First-principles data

Compound & Symmetry & Functional & Result \\
\hline
Si5Ge3 & P-43m & GGA-PBEsol & cell volume 167.5 Å³; number of formula units Z 1; volume per atom 20.94 Å³ \\
MoReSn$_{2}$Se$_{8}$ & P3m1 & rev-vdW-DF2 & cell volume 274.2 Å³; number of atoms in the cell 12 \\
hafnium nitride & P6$_{3}$/mmc & WC & cell volume 45.69 Å³; number of atoms in the cell 4 \\
trirutile cobalt antimonate & - & revPBE & cell volume (18 atoms) 215.5 Å³ \\